At the DFT (r2SCAN) level, orthorhombic SnSi5 (Amm2) shows a volume of the conventional unit cell (Z = 4) of 534.2 Å³.
According to DFT (r2SCAN), monoclinic Li2SnGeSe3S (Cm) has a volume of the conventional unit cell (16 atoms) of 387.2 Å³.
At the DFT-PBEsol level, monoclinic La3AsS3 (P2_1/m) shows a volume of the conventional unit cell (14 atoms) of 391.5 Å³.
At the PET-MAD-S 1.6 (machine-learned potential) level, tetragonal K2I3BrF2 (I4mm) shows a volume of the conventional unit cell (Z = 2) of 510.7 Å³.
At the DFT (r2SCAN) level, tetragonal BaMgPd2Zn (I-4m2) shows a volume of the conventional unit cell (10 atoms) of 220.1 Å³.
According to DFT-PBEsol, monoclinic Ag4SiGeTe6 (Cm) has a volume of the conventional unit cell of 717.6 Å³ and a number of formula units Z of 2.
At the EAM (force field) level, AuAg2 (Immm) shows a volume of the conventional unit cell of 100.6 Å³ and a number of atoms in the cell of 6.
According to DFT (r2SCAN), EuZnSn (P63/mmc) has a volume of the conventional unit cell (6 atoms) of 157.0 Å³.
According to DFT-PBEsol, BaSrNb2O6 (Fm-3m) has a volume of the conventional unit cell of 529.8 Å³ and a number of formula units Z of 4.
According to DFT (r2SCAN), trigonal Th3Rh2SnSb2 (P3m1) has a volume of the conventional unit cell (Z = 1) of 219.4 Å³.
At the DFT (r2SCAN) level, FeRu3Os2Al4 (P4/mmm) shows a volume of the conventional unit cell of 132.2 Å³ and a number of atoms in the cell of 10.
At the SCAN+rVV10 level, 1T-PdSe2 (P-3m1) shows a volume of the conventional unit cell (Z = 1) of 59.67 Å³.
According to DFT-PBE, monoclinic AuSbSe2 (C2/m) has a volume of the conventional unit cell (Z = 2) of 191.0 Å³.
At the DFT (r2SCAN) level, orthorhombic ZrRhP (Pnma) shows a volume of the conventional unit cell (12 atoms) of 183.5 Å³.
According to DFT-PBEsol, hexagonal BaAu3Ni2 (P6/mmm) has a volume of the conventional unit cell (Z = 1) of 111.0 Å³ and a volume per atom of 18.51 Å³.
At the CHGNet 0.3.0 (machine-learned potential) level, alpha-AlF3 (R-3c) shows a volume of the conventional unit cell (hexagonal axes) of 281.7 Å³ and a number of formula units Z of 6.